Computed values

MgBeTe2 [P3m1, no. 156] | AFQMC on cohesion (against r2SCAN+rVV10) | AFQMC correction to the cohesive energy -0.16 eV atom⁻¹
AgCO3 [R-3c, no. 167] | DFT-r2SCAN | atomic volume 11.4 Å³/atom
YRh3Sn2 [P6mm] | DFT-HSE06 | atomic volume 19.5 Å³/atom
Co2Ir [P-6m2, no. 187] | PBEsol+DMFT (remark: not the ground state) | largest screened d-shell local moment in the paramagnetic phase 0.843 μB | maximum equal-time d-shell moment 1.643 μB | quasiparticle mass renormalisation 2.049
Er2ZrS5 [Pnma, no. 62] | DFT-r2SCAN (remark: 4f levels left out) | pressure derivative of the band gap -15.6 meV/GPa | calculated volume deformation potential of the band gap aV 1.45 eV | calculated volume deformation potential of the minimum direct band gap 1.45 eV | modulus of hydrostatic compression 92.8 GPa
Tl4Zn3F10 [I4/mmm, no. 139] | DFT-r2SCAN | F 2p electron count per atom (filled states) 5.7 | occupied F 2p band center relative to the valence band maximum -3.05 eV
MnV3O9 [C2/c, no. 15] | r2SCAN+U | distance to the convex hull 10 meV per atom | ρ_calc 2.99 g/cc
MgBeSi2P4 [I-4, no. 82] | DFT-r2SCAN | modulus of elasticity in shear 52 GPa | Young's modulus E 130 GPa
Ge6Si65Sb4 [R3, no. 146] | DFT-HSE06 | magnetization M 0.00 μB per atom
ThScSn [P63/mmc] | DFT-r2SCAN | magnetization M 0.00 μB per atom
Ni2Zn5 [P4/mbm, no. 127] | DFT-r2SCAN | interband ε2 at 3 eV 24 | interband ε2 at 5 eV 5.6
Ba2CaPbSe4 [P2/m, no. 10] | DFT (LDA) (remark: doubtful) | average electron effective mass 0.42 m_0
MgTiMo(PO4)3 [R3c, no. 161] | DFT-HSE06 | calculated band gap Eg 1.40 eV
ordered AgSn0.5Si0.5S2 [Pmn2_1, no. 31] | r2SCAN + SOC | thermopower of the undoped material at 900 K assuming DOS-proportional scattering -264 μV K⁻¹
MnInCl3 [C2/m, no. 12] | DFT-HSE06 | calculated band gap Eg 3.42 eV
TiTeSe4 [P2/m] | r2SCAN+rVV10 shifted to the HSE06 gap | refractive index along the c axis at 589 nm 2.54 | index of refraction for b-polarized light (589 nm) 2.79 | a-axis refractive index at 589 nm 3.91